First-principles data

VO(AsO4) [Cc] / r²SCAN / bulk modulus K 52 GPa
Y2Rh5SnSi2 [P4/mbm] / r²SCAN / minimum Rh–Si interatomic distance 2.41 angstrom / minimum Y–Si interatomic distance 2.80 angstrom / minimum Rh–Sn interatomic distance 2.84 angstrom